We ran GGA-PBEsol on Ga2Al2N3Sb (Cmm2) and found that its cell volume (Z = 2) is 231.9 Å³.